DFT results

Task: estimate the r²SCAN result for rhombohedral Mg₃La₆N [No. 166].
Answer: worst-axis ρ0λ 40.2 ×10⁻¹⁶ Ω m² and transport spin polarisation 13 %